First-principles data

We ran r2SCAN on Ni₁₄NbTi [P4/mmm] and found that its average Bader volume per Ti atom is 8.8 Å3, its average Bader volume per Nb atom is 11.9 Å3 and its average Bader volume per Ni atom is 11.3 Å3.
When Pb₃CoLa₅ [P6₃/mcm] is calculated with r2SCAN, the average Bader volume per La atom is 26.4 Å3, the average Bader volume per Co atom is 24.9 Å3 and the average Bader volume per Pb atom is 44.3 Å3.
When TaTlKBr₆ [P-31c] is calculated with r2SCAN+rVV10, the average Bader volume per K atom is 22.5 Å3, the average Bader volume per Tl atom is 33.7 Å3, the average Bader volume per Ta atom is 13.6 Å3 and the average Bader volume per Br atom is 39.7 Å3.
We ran r2SCAN on PtNi₂Si [Fmmm] and found that its average Bader volume per Ni atom is 10.4 Å3, its average Bader volume per Pt atom is 17.1 Å3 and its average Bader volume per Si atom is 9.8 Å3.
We ran r2SCAN on K4Er(P3O9)2Cl·3H2O [P63/m] and found that its average Bader volume per K atom is 20.5 Å3, its average Bader volume per Er atom is 12.1 Å3, its average Bader volume per H atom is 1.8 Å3, its average Bader volume per P atom is 2.9 Å3, its average Bader volume per O atom is 16.3 Å3 and its average Bader volume per Cl atom is 37.6 Å3.
We ran r2SCAN+rVV10 on 2H-WS₂ and found that its average Bader volume per W atom is 12.7 Å3 and its average Bader volume per S atom is 20.8 Å3.
When La2YCoBi [P4/mmm] is calculated with r2SCAN+rVV10, the average Bader volume per La atom is 25.7 Å3, the average Bader volume per Y atom is 19.0 Å3, the average Bader volume per Co atom is 21.6 Å3 and the average Bader volume per Bi atom is 49.8 Å3.
When Ga₃Sr₈N₈ [C2/m] is calculated with r2SCAN, the average Bader volume per Sr atom is 19.4 Å3, the average Bader volume per Ga atom is 19.1 Å3 and the average Bader volume per N atom is 19.8 Å3.
We ran r2SCAN+rVV10 on C13H13F2NO5 [P-1] and found that its average Bader volume per C atom is 8.3 Å3, its average Bader volume per H atom is 6.0 Å3, its average Bader volume per O atom is 15.5 Å3, its average Bader volume per N atom is 6.8 Å3 and its average Bader volume per F atom is 14.4 Å3.
We ran r2SCAN on AgCeNaS₃ [P2₁/m] and found that its average Bader volume per Na atom is 9.5 Å3, its average Bader volume per Ag atom is 21.5 Å3, its average Bader volume per Ce atom is 18.6 Å3 and its average Bader volume per S atom is 31.4 Å3.
We ran r2SCAN on Zn₄VNb [F-43m] and found that its average Bader volume per Nb atom is 17.0 Å3, its average Bader volume per V atom is 13.0 Å3 and its average Bader volume per Zn atom is 13.9 Å3.
We ran r2SCAN+rVV10 on CsCl-type SrTe [Pm-3m] and found that its average Bader volume per Sr atom is 20.7 Å3 and its average Bader volume per Te atom is 45.8 Å3.
We ran r2SCAN+rVV10 on Ba₄P₂O [Cmce] and found that its average Bader volume per Ba atom is 28.5 Å3, its average Bader volume per P atom is 44.9 Å3 and its average Bader volume per O atom is 15.7 Å3.
We ran r2SCAN on Ta₂SeS₂ [P2₁/m] and found that its average Bader volume per Ta atom is 13.6 Å3, its average Bader volume per Se atom is 23.8 Å3 and its average Bader volume per S atom is 21.8 Å3.
We ran r2SCAN on Zr2FeCo [P4/mmm] and found that its average Bader volume per Zr atom is 14.4 Å3, its average Bader volume per Fe atom is 18.2 Å3 and its average Bader volume per Co atom is 18.6 Å3.
We ran r2SCAN on V₂Eu₂O₇ [C2/m] and found that its average Bader volume per Eu atom is 18.3 Å3, its average Bader volume per V atom is 7.8 Å3 and its average Bader volume per O atom is 17.1 Å3.